Computed values

DFT (r2SCAN) gives CsLiZrSe3 (Cmcm) (no spin) a calculated density of 4.68 g/cc and a cohesion energy of 4.18 eV/atom.

In experiments on B6P (R-3m), the density is 2.6 g/cm³ (crystal or theoretical maximum density). r2SCAN+rVV10 gives rhombohedral B6P (R-3m, No. 166) a calculated density of 2.61 g/cc, an energy above the lowest-energy combination of other phases of -184 meV per atom and a cohesion energy of 6.23 eV/atom.

DFT (r2SCAN) gives tetragonal YCoC (P4_2/mmc, No. 131) a calculated density of 5.79 g/cc and a N(EF) of 0.50 per eV per atom.

Experiment gives MgH2 (P42/mnm) a density of 1.45 g/cm³ (tetragonal, 298 K) and a cohesive energy of 658.3 kJ/mol, or 2.274 eV per atom (298 K). DFT-PBE gives α-MgH2 (P4_2/mnm, No. 136) a calculated density of 1.42 g/cc, an energy above the lowest-energy combination of other phases of -182 meV per atom and a cohesion energy of 2.19 eV/atom.

DFT (r2SCAN) gives monoclinic Na3CeBiO5 (C2/m, No. 12) a calculated density of 5.65 g/cc, an energy above the lowest-energy combination of other phases of 35 meV per atom and a cohesion energy of 4.54 eV/atom.

r2SCAN+U predicts that trigonal Ra2MnSiO6 (P-3m1, No. 164) has a calculated density of 7.39 g/cc and an energy above the lowest-energy combination of other phases of 102 meV per atom.

r2SCAN+rVV10 predicts that rhombohedral BaSn3I8 (R-3m, No. 166) has a calculated density of 4.85 g/cc, an energy above the lowest-energy combination of other phases of 49 meV per atom and a cohesion energy of 2.89 eV/atom.

As measured, NaMnCrF6 (P321) has a density of 3.52 g/cm³ (single crystal). DFT-PBE predicts that rhombohedral NaMnCrF6 (R-3, No. 148) has a calculated density of 3.31 g/cc, an energy above the lowest-energy combination of other phases of 24 meV per atom and a cohesion energy of 4.38 eV/atom.

DFT (r2SCAN) predicts that orthorhombic HfNiBeB3 (Amm2, No. 38) has a calculated density of 8.46 g/cc, an energy above the lowest-energy combination of other phases of 264 meV per atom, a cohesion energy of 5.99 eV/atom and a N(EF) of 0.32 per eV per atom.

As measured, BaFeF4 (Cmc21) has a density of 4.74 g/cm³. r2SCAN+U gives orthorhombic BaFeF4 (Cmc2_1, No. 36) a calculated density of 4.89 g/cc and an energy above the lowest-energy combination of other phases of -9 meV per atom.

DFT (r2SCAN) gives LaGeSi (I-4m2) a calculated density of 5.76 g/cc and a N(EF) of 0.52 per eV per atom.

Experimentally, unstrained BN (cubic, F-43m) has a density of 3.48 g/cm³ (theoretical full density). DFT-PBEsol predicts that c-BN ((001) in-plane biaxial strain of +1%) has a calculated density of 3.458 g/cc, an average nearest-neighbor distance of 1.570 Å, a minimum first-shell coordination distance d_min of N of 1.570 Å, a maximum first-shell bond length around nitrogen of 1.570 Å and an ε⊥ (normal to the (001) plane) of -0.462 %.